First-principles data

compound	space group	case	theory	remark	result
cubic AmPd2	Fd-3m, No. 227	-	r²SCAN	-	average volume of americium atoms by Bader partitioning 20.7 Å3; average volume of palladium atoms by Bader partitioning 18.6 Å3
trigonal NaLi2YP2	P-3m1, No. 164	-	PBEsol	-	direction-averaged hole mass mh (harmonic mean) 0.297 m0; Voigt–Reuss–Hill shear modulus 46.95 GPa; Young's modulus (Voigt–Reuss–Hill average) 106.4 GPa; elastic stiffness c11 138.6 GPa; elastic stiffness c12 26.12 GPa
rhombohedral SrNi2RuGa4	R-3m, No. 166	-	r²SCAN	-	Ni 3d electron count per atom (filled states) 8.9; occupied Ni 3d band center relative to the Fermi level -1.97 eV; Ru 4d electron count per atom (filled states) 7.5; occupied Ru 4d band center relative to the Fermi level -2.56 eV; Ga 4s electron count per atom (filled states) 1.2; occupied Ga 4s band center relative to the Fermi level -6.75 eV
WRh2	I41/amd	(001) surface, 17.2 Å film	PBEsol	-	density of states N(E) averaged over approximately EF ± 0.2 eV 0.750 states/eV per atom
Li2CeYSe4	P2/m	-	r²SCAN	-	VB1–VB2 splitting in the spin channel of the VBM 1.35 eV; absolute VBM↑–VBM↓ separation 1.38 eV
orthorhombic Zn2InPN4	Pmn21, No. 31	-	r2SCAN+rVV10	-	modulus of rigidity 88 GPa; Young's modulus E 228 GPa
orthorhombic ordered Zr0.5Ti0.5	Pmc21, No. 26	-	r²SCAN	-	Zr 4d PDOS at EF (states/eV/Zr atom) 0.60; Ti 3d PDOS at EF (states/eV/Ti atom) 0.73
trigonal CsLiZrCl6	P-31c, No. 163	-	HSE06	-	calculated energy band gap 5.12 eV
tetragonal CsNi(CN)2Br	I4/mmm, No. 139	-	r²SCAN	-	hull distance 161 meV per atom; cohesive energy (E_coh) 4.92 eV atom⁻¹; density 3.67 g/cm^3
trigonal TiPt3S4Se4	P3m1, No. 156	P = 1 GPa	r2SCAN+D3(BJ)	-	density of states N(E) averaged over approximately EF ± 0.4 eV 0.241 states/eV per atom
orthorhombic Mg2AsN3	Cmc21, No. 36	electrons	r2SCAN + spin-orbit coupling	-	thermoelectric power (TEP) at 600 K with doping of 1e+18 per cubic centimetre -427 μV/K; thermoelectric power (TEP) at 600 K with doping of 1e+19 per cubic centimetre -235 μV/K; thermoelectric power (TEP) at 600 K with doping of 1e+20 per cubic centimetre -82 μV/K
NiGeP3	Cc	-	r²SCAN	-	mean Bader effective charge QB of Ni 0.08 e; mean Bader effective charge QB of Ge 0.43 e; mean Bader effective charge QB of P -0.17 e
tetragonal Na2ReF6	P42/mnm, No. 136	-	r²SCAN	-	volume per atom 14.1 Å3/atom
TeSeO4	Cc	interstitial H, in the growth that favours it most	r2SCAN with HSE06 band edges	-	defect formation energy ΔHD,q (q = +1, EF = EV) -1.23 eV; defect formation energy ΔHD,q (q = 0, EF = EV) 1.67 eV; defect formation energy ΔHD,q (q = -1, EF = EV) 4.04 eV
tetragonal Sc3BC3	P4/mmm, No. 123	-	BLYP	-	calculated energy band gap 0.00 eV
cubic Ca3Cu4Ga4	I-43m, No. 217	Zn_{Cu}, 1 of 16 replaced	r²SCAN	-	cell parameter a 7.484 Å; average bond length at the dopant site (7 nearest neighbors) 2.568 Å; relative variation of the volume per atom 0.488 %
orthorhombic Au3ZnGa2	Pmmn, No. 59	-	r²SCAN	-	average volume of gold atoms by Bader partitioning 20.9 Å3; average volume of zinc atoms by Bader partitioning 12.2 Å3; average volume of gallium atoms by Bader partitioning 13.3 Å3
orthorhombic SrGa4S7	Pmn21, No. 31	-	r²SCAN	-	average on-site IFC (Sr) 31 N/m; average on-site IFC (Ga) 192 N/m; average on-site IFC (S) 145 N/m
Mo5GaC2	Immm	-	r²SCAN	-	K0 265 GPa
Fe3GaN	R-3m	-	r²SCAN	-	real part of the dielectric constant at a wavelength of 633 nm 4.3; imaginary part of the dielectric function at 633 nm 18
bixbyite yttrium sesquioxide	-	migration of the O vacancy, q = +2	RPA+ on HSE06's orbitals	not checked against measurements	single-hop energy barrier at the third-shortest hop distance of 3.12 Å 0.55 eV
MgZnS2	P-4m2	electrons	r2SCAN + spin-orbit coupling	-	thermoelectric power (TEP) at 900 K with doping of 1e+18 per cubic centimetre -456 μV/K; thermoelectric power (TEP) at 900 K with doping of 1e+19 per cubic centimetre -263 μV/K; thermoelectric power (TEP) at 900 K with doping of 1e+20 per cubic centimetre -103 μV/K
monoclinic TiPd3In	C2/c, No. 15	-	r²SCAN	-	reflectance trough wavelength 520 nm; reflectance at the dip 52 %
CaGa4	C2/m	-	r²SCAN	-	density 5.34 g/cm^3